Computed values

| Formula | Space group | System | Functional | Remark | Result | experimental value |
|---|---|---|---|---|---|---|
| monoclinic Fe₃OF₅ | P2₁, monoclinic | - | r2SCAN+U shifted to the HSE06 gap | - | refractive index at 589 nm (at 28° from c) 1.74; refractive index at 589 nm (along b) 1.78; refractive index at 589 nm (at 29° from a) 2.05 | - |
| Ga4SnSb2Te | I-42m | temperature: 900, carriers: electrons, doping: 19 | DFT-r2SCAN | - | polar phonon's effective energy 22 meV; longitudinal modulus, as AMSET was given it 89 GPa | - |
| melt-quenched amorphous Si₀.₄₃Y₀.₂₆Zr₀.₂₄B₀.₀₇O₁.₈₄ | - | - | r2SCAN+rVV10 | a learned potential made the glass; this method failed its lab check; its conductivities tend to be low | Allen-Feldman thermal conductivity (600 K) 0.893 W/(m K) | - |
| marcasite-type ruthenium ditelluride | Pnnm, orthorhombic | - | DFT-r2SCAN | - | bulk modulus 115 GPa | - |
| orthorhombic Sc₃Fe₂Ge₃ | Cmcm, orthorhombic | double counting: fixed, bands: r2scan, kelvin: 600 | r2SCAN+DMFT at 600 K with a fixed double counting | - | magnetic ions' share of the states at the poorer edge of the gap by DMFT, taken as 0 if there is no gap or a wide band sets it 0.00 % | - |
| tetragonal Ba₂HfO₄ | I4/mmm, tetragonal | T = 600 K | DFT-r2SCAN | - | frequency below which heat is carried (50%) 57 cm-1; frequency below which heat is carried (90%) 326 cm-1 | - |
| monoclinic C₁₇H₁₇NO₄Zn | C2, monoclinic | N vacancy | DFT-HSE06 | - | transition level above valence band (+1/0) 0.74 eV; transition level below conduction band (+1/0) 4.41 eV; transition level above valence band (0/-1) 3.68 eV; transition level below conduction band (0/-1) 1.47 eV | - |
| Zn2Ga2O5 | R3m | temperature: 300 | Boltzmann equation in the hybrid HSE06 | - | mean lattice thermal conductivity at 300 K by the Boltzmann equation in HSE06 9.51 W/(m K); lattice thermal conductivity in its worst direction at 300 K by the Boltzmann equation in HSE06 8.54 W/(m K); ratio of the best direction's lattice thermal conductivity to the worst's at 300 K by the Boltzmann equation in HSE06 1.17; mean width of the phonons, as a share of their frequency, at 300 K by the Boltzmann equation in HSE06 3.42 %; share of the lattice thermal conductivity that is tunnelling between modes at 300 K by the Boltzmann equation in HSE06 4.73 % | - |
| monoclinic lead zirconate titanate 50/50 | Cm, monoclinic | - | DFT-HSE06 | - | calculated band gap 3.9 eV | - |
| SrSi2 | P-3m1 | - | PET-OMat-S (machine-learned potential) | - | bulk modulus 54 GPa | SrSi2 (SrSi2 type, P4332): bulk modulus = 50.3 GPa |
| rhombohedral CaScS₂ | R3̄m, rhombohedral | - | OFR2 | - | energy of formation -2.1 eV/atom | - |
| BaFe2P2 | I4/mmm | (101) surface, ending in P over Fe | DFT-r2SCAN | - | tensile surface stress averaged over directions 0.0 N/m | - |
| monoclinic C₁₂H₂₀N₂O | P2₁, monoclinic | - | DFT-HSE06 | - | calculated least direct gap 4.26 eV; calculated band gap with spin-orbit coupling 4.23 eV | - |
| monoclinic Y₄SbAsSe₂ | P2/m, monoclinic | - | r2SCAN+rVV10 | - | band centre from the Fermi level (filled shells, As 4s) -11.45 eV; electrons per atom (filled shells, As 4p) 4.0; band centre from the Fermi level (filled shells, As 4p) -3.32 eV; electrons per atom (filled shells, Se 4p) 4.7; band centre from the Fermi level (filled shells, Se 4p) -4.96 eV | - |
| tetragonal Ag₄Zn₃Al | P4/mmm, tetragonal | - | DFT-r2SCAN | - | states at the Fermi level 0.22 per eV per atom | - |
| CeIrAl4Si2 | P4/mmm | - | DFT-r2SCAN | - | net moment 0.1 μB/atom | - |